Simulation summary

[r2SCAN+U] Ho3CoO6 in Cmc21, point defect O_i (remark: 4f moments left out): ΔV_rel(O_i) = 9.2 Å³, change in total magnetic moment of the cell on adding one O atom = 0.00 Bohr magnetons, abs(ΔV) for one added O atom = 9.19 Å³